Simulation summary

1. BiSbSeTe2 in R3m, rhombohedral: PET-OMAD-S+D3(BJ) (machine-learned potential) volume of the unit cell (hexagonal axes, 15 atoms) 433.1 Å³
2. Pd5SnSi (palladium tin silicide) in P4/mmm, tetragonal: r²SCAN+SOC unit cell volume 109.5 Å³, number of formula units Z 1
3. Sn2SiS4 in P21/c: r²SCAN+rVV10 volume of the unit cell (28 atoms) 704.5 Å³
4. TaW3 intermetallic in R-3m, rhombohedral: DFT-r2SCAN volume of the conventional unit cell (hexagonal axes) 195.7 Å³, number of formula units Z 3
5. LaCoAsN in P4/nmm, tetragonal: DFT-r2SCAN unit cell volume (8 atoms) 126.2 Å³
6. CoGeTe in Pbca, orthorhombic: DFT-r2SCAN volume of the conventional unit cell 426.2 Å³, number of atoms in the cell 24
7. MgInAlO4 in R3m: MACE-MPA-0 (machine-learned potential) unit cell volume (hexagonal axes, Z = 3) 242.3 Å³
8. Y4Mg6SiGe3 in P1, triclinic: SevenNet-l3i5 (machine-learned potential) cell volume V 315.6 Å³, number of formula units Z 1, volume per atom 22.54 Å³
9. Co4Ga3Ge (cobalt gallium germanide) in P4/mmm, tetragonal: DFT-PBEsol cell volume V 92.63 Å³, number of formula units Z 1
10. UCuSn intermetallic in P6_3mc, hexagonal: DFT-r2SCAN volume of the conventional unit cell 135.8 Å³, number of formula units Z 2
11. Cs2PdCl6 (cesium palladium chloride) in Fm-3m, cubic: DFT-r2SCAN unit-cell volume (Z = 4) 1094 Å³, volume per atom 30.40 Å³
12. RbYSTe in R3m, rhombohedral: LAK unit cell volume (hexagonal axes, 12 atoms) 395.2 Å³
13. Cs2Sr2BrCl5 in I4/mmm, tetragonal: DFT-r2SCAN volume of the unit cell 748.0 Å³, number of formula units Z 2
14. ZrMoGaC (zirconium molybdenum gallium carbide) in P3m1, trigonal: DFT-r2SCAN unit cell volume (16 atoms) 238.0 Å³
15. K3La3Te2S4 in R-3m: r²SCAN+rVV10 unit-cell volume (hexagonal axes) 1141 Å³, number of formula units Z 3, volume per atom 31.70 Å³
16. MoCl3 (molybdenum chloride) in P-1, triclinic: r²SCAN+rVV10 cell volume 181.0 Å³, number of atoms in the cell 8
17. Rb2ZnSnTe4 (rubidium zinc tin telluride) in I-42m, tetragonal: PET-OMAD-S+D3(BJ) (machine-learned potential) unit-cell volume (16 atoms) 498.9 Å³, volume per atom 31.18 Å³
18. Al3Sn intermetallic in I4/mmm, tetragonal: DFT-PBEsol conventional cell volume 151.8 Å³, number of atoms in the cell 8
19. LuRh2Tl intermetallic in Fm-3m, cubic: DFT-r2SCAN cell volume 283.5 Å³, number of atoms in the cell 16, volume per atom 17.72 Å³
20. Co in Im-3m: DFT-PBE unit cell volume (2 atoms) 22.10 Å³
21. Ca5AgZn4 in P4/mmm: DFT-r2SCAN volume of the unit cell 245.2 Å³, number of formula units Z 1
22. ZrPtBi intermetallic in I4/mmm, tetragonal: r²SCAN+rVV10 volume of the conventional unit cell 287.3 Å³, number of formula units Z 4
23. CsTmCdTe3 (cesium thulium cadmium telluride) in Cmcm, orthorhombic: r²SCAN+rVV10 cell volume V (24 atoms) 874.6 Å³
24. Zr2NiS4 (zirconium nickel sulfide) in Cm, monoclinic: DFT-PBEsol cell volume (Z = 2) 260.1 Å³